DFT results

La10Si3Sb3 [P-62m]; r2SCAN meta-GGA; (ρλ)_max (worst transport axis) 40.1 ×10⁻¹⁶ Ω m²; spin polarization of the current 43 %
VPt6Ag [P4/mmm]; r2SCAN meta-GGA; (ρλ)_max (worst transport axis) 14.7 ×10⁻¹⁶ Ω m²
AgAu4 [Immm]; r2SCAN meta-GGA; (ρλ)_max (worst transport axis) 10.4 ×10⁻¹⁶ Ω m²
Co2As (dicobalt arsenide) [P-62m]; r2SCAN meta-GGA; (ρλ)_max (worst transport axis) 80.9 ×10⁻¹⁶ Ω m²; spin polarization of the current 57 %
CuSbS [Pmn2_1]; r2SCAN meta-GGA; (ρλ)_max (worst transport axis) 29.0 ×10⁻¹⁶ Ω m²
TaCuSi [Imma]; r2SCAN meta-GGA; (ρλ)_max (worst transport axis) 49.2 ×10⁻¹⁶ Ω m²
Sr2CoIr [R3m]; r²SCAN+rVV10; (ρλ)_max (worst transport axis) 552 ×10⁻¹⁶ Ω m²
RhIn5 [Pmma]; r2SCAN meta-GGA; (ρλ)_max (worst transport axis) 27.8 ×10⁻¹⁶ Ω m²
LaNiGa [P21/c]; r2SCAN meta-GGA; (ρλ)_max (worst transport axis) 40.6 ×10⁻¹⁶ Ω m²
KCl2F8 [I422]; r2SCAN meta-GGA; (ρλ)_max (worst transport axis) 338 ×10⁻¹⁶ Ω m²; spin polarization of the current -100 %
Sr2Pt4Sn3Bi [P-4m2]; r2SCAN meta-GGA; (ρλ)_max (worst transport axis) 64.3 ×10⁻¹⁶ Ω m²
Ti2PdSn [I4/mmm]; r2SCAN meta-GGA; (ρλ)_max (worst transport axis) 22.5 ×10⁻¹⁶ Ω m²; spin polarization of the current -22 %
LaNiCuAs2 [I-4m2]; r2SCAN meta-GGA; (ρλ)_max (worst transport axis) 16.1 ×10⁻¹⁶ Ω m²
CaAl [Pbcm]; r2SCAN meta-GGA; (ρλ)_max (worst transport axis) 36.2 ×10⁻¹⁶ Ω m²
Y3RuZn8 [R3m]; r2SCAN meta-GGA; (ρλ)_max (worst transport axis) 38.5 ×10⁻¹⁶ Ω m²
Co5RhTe12 [C2/m]; r²SCAN+rVV10; (ρλ)_max (worst transport axis) 95.4 ×10⁻¹⁶ Ω m²
W3CrP8 [Cm]; r2SCAN meta-GGA; (ρλ)_max (worst transport axis) 105 ×10⁻¹⁶ Ω m²
YPt2ZnGa2 [P-3m1]; r2SCAN meta-GGA; (ρλ)_max (worst transport axis) 16.4 ×10⁻¹⁶ Ω m²
Ba2Pt3RuO12 [R-3m]; r2SCAN meta-GGA; (ρλ)_max (worst transport axis) 45.2 ×10⁻¹⁶ Ω m²; spin polarization of the current 52 %
AgZnIn4 [P4/mmm]; r2SCAN meta-GGA; (ρλ)_max (worst transport axis) 12.1 ×10⁻¹⁶ Ω m²
MnPd3Zn2 [Cmmm]; r2SCAN meta-GGA; (ρλ)_max (worst transport axis) 34.4 ×10⁻¹⁶ Ω m²
Pd8Cu2Au3 [P2/m]; r2SCAN meta-GGA; (ρλ)_max (worst transport axis) 18.8 ×10⁻¹⁶ Ω m²
Pt4AgZn5 [P4/mmm]; r2SCAN meta-GGA; (ρλ)_max (worst transport axis) 12.9 ×10⁻¹⁶ Ω m²
ScCoSi3 [I4mm]; r2SCAN meta-GGA; (ρλ)_max (worst transport axis) 18.9 ×10⁻¹⁶ Ω m²